| Crystal | Space group | Theory | Result |
|---|---|---|---|
| YFeGe | I4/mmm | SevenNet-l3i5 (machine-learned potential) | volume of the conventional unit cell 215.0 Å³; number of atoms in the cell 12 |
| Cr12PdRh3 | Fm-3 | DFT-PBEsol | volume of the unit cell 767.8 Å³; number of formula units Z 4 |
| HfOs$_{4}$Pt | F$\bar{4}$3m, no. 216 | DFT-r2SCAN | unit cell volume (Z = 4) 384.0 Å³; volume per atom 16.00 Å³ |
| AgScO$_{2}$ | P6$_{3}$/mmc, no. 194 | DFT-r2SCAN | volume of the conventional unit cell (8 atoms) 110.2 Å³ |